AgTaF6 (P-31c), electrons
functional: r2SCAN with spin–orbit coupling
remark: The electrons are so heavy that they may hop rather than move in bands, which the calculation assumes
highest power factor over relaxation time (300 K): 7.0 ×10¹⁰ W/(m K² s)
highest power factor over relaxation time (600 K): 6.7 ×10¹⁰ W/(m K² s)
highest power factor over relaxation time (900 K): 5.4 ×10¹⁰ W/(m K² s)

CuScHfS4 (No. 74), CB electrons
functional: HSE06 with spin–orbit coupling
highest power factor over relaxation time (with a coefficient of at least 100 microvolt per K, 300 K): 2.1 ×10¹⁰ W/(m K² s)
highest power factor over relaxation time (with a coefficient of at least 100 microvolt per K, 600 K): 5.9 ×10¹⁰ W/(m K² s)
highest power factor over relaxation time (with a coefficient of at least 100 microvolt per K, 900 K): 26 ×10¹⁰ W/(m K² s)

SrPt4P6 (C2/c), electrons
functional: r2SCAN with spin–orbit coupling
remark: The undoped crystal's own electrons and holes change the coefficient by 10 μV/K or more up to 10¹⁸ per cm³ at 600 K and up to 10¹⁹ at 900 K, and the second set's often at heavier doping and lower temperature too. Those values hang on the gap, and on giving electrons and holes the same relaxation time. r2SCAN usually makes a gap too narrow. HSE06 gives these bands a gap of 0.84 eV
highest power factor over relaxation time (300 K): 5.8 ×10¹⁰ W/(m K² s)
highest power factor over relaxation time (600 K): 18 ×10¹⁰ W/(m K² s)
highest power factor over relaxation time (900 K): 32 ×10¹⁰ W/(m K² s)

Tl3VS4 (I-43m), holes
functional: r2SCAN with spin–orbit coupling
highest power factor over relaxation time (300 K): 30 ×10¹⁰ W/(m K² s)
highest power factor over relaxation time (600 K): 50 ×10¹⁰ W/(m K² s)
highest power factor over relaxation time (900 K): 58 ×10¹⁰ W/(m K² s)

TlDySe2 (No. 166), CB electrons
functional: r2SCAN with spin–orbit coupling
highest power factor over relaxation time (300 K): 31 ×10¹⁰ W/(m K² s)
highest power factor over relaxation time (600 K): 76 ×10¹⁰ W/(m K² s)
highest power factor over relaxation time (900 K): 110 ×10¹⁰ W/(m K² s)

La2WN4 (No. 70), CB electrons
functional: HSE06 with spin–orbit coupling
highest power factor over relaxation time (300 K): 2.9 ×10¹⁰ W/(m K² s)
highest power factor over relaxation time (600 K): 8.0 ×10¹⁰ W/(m K² s)
highest power factor over relaxation time (900 K): 14 ×10¹⁰ W/(m K² s)

HgGa4As4Se (No. 160), hole carriers
functional: r2SCAN with spin–orbit coupling
remark: The undoped crystal's own electrons and holes change the coefficient by 10 μV/K or more up to 10¹⁸ per cm³ at 600 K and up to 10¹⁹ at 900 K, and the second set's often at heavier doping and lower temperature too. Those values, of which some even have their sign reversed, hang on the gap, and on giving electrons and holes the same relaxation time. r2SCAN usually makes a gap too narrow. HSE06 gives these bands a gap of 0.90 eV
highest power factor over relaxation time (with a coefficient of at least 100 microvolt per K, 300 K): 2.9 ×10¹⁰ W/(m K² s)

TlClO3 (No. 160), hole carriers
functional: HSE06 with spin–orbit coupling
highest power factor over relaxation time (300 K): 28 ×10¹⁰ W/(m K² s)
highest power factor over relaxation time (600 K): 50 ×10¹⁰ W/(m K² s)
highest power factor over relaxation time (900 K): 53 ×10¹⁰ W/(m K² s)

La2SiO4(CN2) (No. 14), hole carriers
functional: r2SCAN with spin–orbit coupling
highest power factor over relaxation time (300 K): 14 ×10¹⁰ W/(m K² s)
highest power factor over relaxation time (600 K): 27 ×10¹⁰ W/(m K² s)
highest power factor over relaxation time (900 K): 35 ×10¹⁰ W/(m K² s)

CaB2S3O13 (No. 11), hole carriers
functional: HSE06 with spin–orbit coupling
remark: The holes are so heavy that they may hop rather than move in bands, which the calculation assumes
highest power factor over relaxation time (300 K): 7.9 ×10¹⁰ W/(m K² s)

MgB2O4 (No. 15), hole carriers
functional: r2SCAN with spin–orbit coupling
highest power factor over relaxation time (300 K): 26 ×10¹⁰ W/(m K² s)
highest power factor over relaxation time (600 K): 34 ×10¹⁰ W/(m K² s)
highest power factor over relaxation time (900 K): 37 ×10¹⁰ W/(m K² s)

Cu2Ga2Te3Se (No. 5), hole carriers
functional: r2SCAN with spin–orbit coupling
remark: The undoped crystal's own electrons and holes change the coefficient by 10 μV/K or more up to 10¹⁹ per cm³ at 900 K, and the second set's often at heavier doping and lower temperature too. Those values hang on the gap, and on giving electrons and holes the same relaxation time. r2SCAN usually makes a gap too narrow. HSE06 gives these bands a gap of 1.19 eV
highest power factor over relaxation time (with a coefficient of at least 100 microvolt per K, 300 K): 5.4 ×10¹⁰ W/(m K² s)
highest power factor over relaxation time (with a coefficient of at least 100 microvolt per K, 600 K): 20 ×10¹⁰ W/(m K² s)

Ca5Ge3O11 (P-1), holes
functional: r2SCAN with spin–orbit coupling
remark: The holes are so heavy that they may hop rather than move in bands, which the calculation assumes
highest power factor over relaxation time (300 K): 5.4 ×10¹⁰ W/(m K² s)
highest power factor over relaxation time (600 K): 6.5 ×10¹⁰ W/(m K² s)
highest power factor over relaxation time (900 K): 7.7 ×10¹⁰ W/(m K² s)

CsMnO4 (No. 62), CB electrons
functional: r2SCAN with spin–orbit coupling
remark: The electrons are so heavy that they may hop rather than move in bands, which the calculation assumes
highest power factor over relaxation time (300 K): 8.8 ×10¹⁰ W/(m K² s)
highest power factor over relaxation time (600 K): 9.0 ×10¹⁰ W/(m K² s)
highest power factor over relaxation time (900 K): 7.5 ×10¹⁰ W/(m K² s)

Ag2PO3F (C2/c), holes
functional: r2SCAN with spin–orbit coupling
remark: The undoped crystal's own electrons and holes change the coefficient by 10 μV/K or more up to 10¹⁸ per cm³ at 900 K, and the second set's often at heavier doping and lower temperature too. Those values hang on the gap, and on giving electrons and holes the same relaxation time. r2SCAN usually makes a gap too narrow. HSE06 gives these bands a gap of 2.65 eV; The holes are so heavy that they may hop rather than move in bands, which the calculation assumes
highest power factor over relaxation time (300 K): 8.5 ×10¹⁰ W/(m K² s)
highest power factor over relaxation time (600 K): 6.8 ×10¹⁰ W/(m K² s)
highest power factor over relaxation time (900 K): 5.6 ×10¹⁰ W/(m K² s)

Li3PrBi2 (P-3m1), holes
functional: HSE06
highest power factor over relaxation time (with a coefficient of at least 100 microvolt per K, 900 K): 25 ×10¹⁰ W/(m K² s)